Q: What does r²SCAN+rVV10 give for CdI2-type HfSe₂?
A: The volume of the conventional unit cell (Z = 1) is 75.66 Å³.

Task: estimate the mBEEF result for AgCu₂Al₃ (space group #164).
Answer: volume of the conventional unit cell (Z = 1) 83.68 Å³

Q: What does DFT-PBEsol give for NbAs (space group #109)?
A: The volume of the conventional unit cell is 137.2 Å³ and the number of atoms in the cell is 8.

Task: estimate the DFT-PBEsol result for BaSr₂Zn (space group #99).
Answer: volume of the conventional unit cell 165.2 Å³ and number of formula units Z 1

Q: What does r²SCAN+D3(BJ) give for MgSe₂ (space group #164)?
A: The volume of the conventional unit cell (Z = 1) is 66.22 Å³.

Q: What does DFT-r2SCAN give for RbPbIF₂ (space group #63)?
A: The volume of the conventional unit cell (20 atoms) is 534.2 Å³ and the volume per atom is 26.71 Å³.

Q: What does PET-MAD (a learned potential that was trained on r²SCAN), at its own relaxed structure and not DFT's give for Tl₂O (space group #166)?
A: The volume of the conventional unit cell (hexagonal axes, 18 atoms) is 427.1 Å³ and the volume per atom is 23.73 Å³.

Q: What does rSCAN give for Rb₂SBr₄ (space group #139)?
A: The volume of the conventional unit cell is 528.1 Å³ and the number of formula units Z is 2.

Task: estimate the SevenNet-l3i5 (machine-learned potential) result for FeAs₄ (space group #15).
Answer: volume of the conventional unit cell (Z = 8) 746.3 Å³

Task: estimate the DFT-PBE result for TlScF₄ (space group #123).
Answer: volume of the conventional unit cell 111.7 Å³ and number of formula units Z 1

Q: What does PET-OMat-S (machine-learned potential) give for GeSi4C5 (space group Cm)?
A: The volume of the conventional unit cell is 216.0 Å³ and the number of formula units Z is 2.

Task: estimate the r²SCAN+rVV10 result for Sr₂PaScSb₄ (space group #10).
Answer: volume of the conventional unit cell (8 atoms) 255.6 Å³

Task: estimate the DFT-r2SCAN result for AlTiTaO₆ (space group #150).
Answer: volume of the conventional unit cell (Z = 3) 274.1 Å³ and volume per atom 10.15 Å³

Q: What does DFT-PBEsol give for BaRuPtO₆ (space group #163)?
A: The volume of the conventional unit cell (Z = 2) is 267.1 Å³.

Task: estimate the DFT (LDA) result for WRu₂Cu (space group #225).
Answer: volume of the conventional unit cell (Z = 4) 212.7 Å³

Q: What does MACE-MPA-0 (machine-learned potential) give for BaHfO₂ (space group #160)?
A: The volume of the conventional unit cell (hexagonal axes) is 240.4 Å³ and the number of atoms in the cell is 12.